First-principles data

DFT-r2SCAN run on CoRh2 (space group No. 164) finished: permittivity at 633 nm (ε1) = -26, permittivity at 633 nm (ε2) = 27
DFT-r2SCAN run on Cs3KCd2F9 (space group No. 164) finished: site moments (Cd) = 0.11 μB
DFT-r2SCAN run on ThNi2RuBe2 (space group No. 65) finished: formation energy = -0.47 eV/atom
DFT-PBEsol run on GaAl3P3Sb (space group No. 8) finished: transverse speed of sound in a polycrystal = 3.409 km/s, elastic Debye temperature = 401.2 K
DFT-r2SCAN run on Mn2CoRu (space group No. 123) finished: interband ε2 (3 eV) = 21, interband ε2 (5 eV) = 7.4
r2SCAN+rVV10 run on SrCoSi (space group No. 129) finished: interband ε2 (3 eV) = 8.7, interband ε2 (5 eV) = 3.4
DFT-r2SCAN run on TlCuTcF6 (space group P312) finished: energy above hull = 98 meV/atom, cohesive energy = 4.00 eV/atom, density = 5.01 g/cm³, formation energy with spin-orbit coupling = -2.033 eV/atom
DFT-PBEsol run on dipotassium ditelluride (KTe) (space group No. 194), (11-20) surface, 13.9 Å thick layer finished: surface energy = 0.25 J/m2
DFT-PBEsol run on NiCuAl2 (space group No. 123), in the NiPtAl2 lattice finished: lowest optical phonon at the zone centre (negative if imaginary) = 113.7 cm⁻¹
DFT-r2SCAN run on SrMgZnGe2 (space group No. 119) finished: elastic constant (C11) = 114 GPa, elastic constant (C12) = 23.0 GPa, elastic constant (C13) = 33.3 GPa, elastic constant (C33) = 101 GPa, elastic constant (C44) = 39.0 GPa, elastic constant (C66) = 28.8 GPa
rSCAN run on BP (space group P63/mmc) finished: density of states within about 0.2 eV of the Fermi level = 0.256 states/eV per atom, mean Fermi velocity = 11.35 10⁵ m/s
r2SCAN+rVV10 run on Ba6As2NS (space group P21/c) finished: formation energy = -1.31 eV/atom
DFT-r2SCAN run on La2Ni3RhSb4 (space group P-4m2) finished: electrons per atom (filled shells, La 5d) = 2.3, band centre from the Fermi level (filled shells, La 5d) = -2.71 eV, electrons per atom (filled shells, La 4f) = 0.2, band centre from the Fermi level (filled shells, La 4f) = -1.77 eV, electrons per atom (filled shells, Ni 3d) = 9.0, band centre from the Fermi level (filled shells, Ni 3d) = -1.97 eV
DFT-HSE06 run on In6WO12 (space group No. 148), point defect Cr_In (remark: further charges may be stable) finished: transition level above valence band (+3/+2) = 1.02 eV, transition level below conduction band (+3/+2) = 2.73 eV, transition level above valence band (+2/+1) = 1.40 eV, transition level below conduction band (+2/+1) = 2.36 eV, transition level above valence band (+1/0) = 1.70 eV, transition level below conduction band (+1/0) = 2.06 eV
r2SCAN+rVV10 run on InxGa1−xAs (x = 0.111) (space group No. 216), disordered solid solution finished: mixing energy = 7.6 meV/atom, interaction parameter = 0.154 eV per shared site, density = 5.38 g/cm³, volume above Vegard's law = 0.0 %
DFT-r2SCAN run on Y4CuAu3 (space group No. 25) finished: nearest neighbours (Cu–Au) = 2.86 Å, nearest neighbours (Y–Cu) = 2.97 Å, nearest neighbours (Y–Au) = 2.98 Å, nearest neighbours (Au–Au) = 2.99 Å
r2SCAN+rVV10 shifted to the HSE06 gap run on potassium tetrabromomercurate (K2HgBr4) (space group No. 55) finished: onset of direct absorption at 1 per μm = 3.52 eV, calculated onset above band gap = 0.61 eV, onset of direct absorption at 10 per μm = 3.78 eV, direct absorption at 589 nm = 0.00 per μm, efficiency of an ideal solar cell 0.5 μm thick by direct absorption = 1.3 %
r2SCAN+rVV10 run on AgMg2GaTe4 (space group No. 121) finished: volume = 31.8 Å³/atom
DFT-r2SCAN run on SiGe(110)–V3Rh interface finished: interface energy = 0.62 J/m²
r2SCAN+rVV10 run on La2Bi (space group No. 139) finished: electrons per atom (filled shells, La 5d) = 2.2, band centre from the Fermi level (filled shells, La 5d) = -1.50 eV, electrons per atom (filled shells, La 4f) = 0.1, band centre from the Fermi level (filled shells, La 4f) = -1.28 eV, electrons per atom (filled shells, Bi 6s) = 1.6, band centre from the Fermi level (filled shells, Bi 6s) = -10.89 eV
DFT-PBEsol run on KNaTa2O6 (space group Amm2) finished: lattice constant a = 7.937 Å, lattice constant b = 5.614 Å, lattice constant c = 5.614 Å, density = 6.903 g/cm³, mean distance to the nearest neighbour = 2.140 Å
DFT-r2SCAN run on CaSn3 (space group No. 221) finished: formation energy = -0.36 eV/atom [measured: formation enthalpy -0.4664 eV/atom]
DFT-r2SCAN run on Ti4IrN2 (space group Cmcm) finished: absorption of a small sphere in water (400 to 700 nm) = 14 μm²/μm³, absorption of a small sphere in water (700 to 1350 nm) = 4.6 μm²/μm³
DFT-r2SCAN run on α-phosphorus sesquisulfide finished: calculated least direct gap = 2.89 eV